Simulation summary

r2SCAN+rVV10 predicts that SrCa2BiN (P4/mmm, no. 123) has a heat capacity Cv at 50 K of 41.5 J/(mol K), a heat capacity Cv at 100 K of 77.5 J/(mol K), a heat capacity Cv at 200 K of 106.0 J/(mol K), a heat capacity Cv at 298 K of 115.5 J/(mol K), a heat capacity Cv at 600 K of 122.0 J/(mol K) and a heat capacity Cv at 1000 K of 124.0 J/(mol K).
r2SCAN meta-GGA gives BaCuMg2S4 (Cmcm) an E_hull of 103 meV/atom, a cohesive energy per atom of 4.06 eV/atom, a DOS(EF) of 0.52 per eV per atom, a band value of the electronic specific heat coefficient of 9.76 mJ/(mol K²) and a ρ_calc of 3.79 g/cc.